Calculated properties

Manganese dissolved at low concentration in marcasite-type ruthenium dinitride was studied in DFT-r2SCAN, where its solution energy of Mn equals -1.15 eV, its Mn solution enthalpy at saturation equals 0.02 eV and its relaxation volume of the Mn solute equals -1.0 Å³.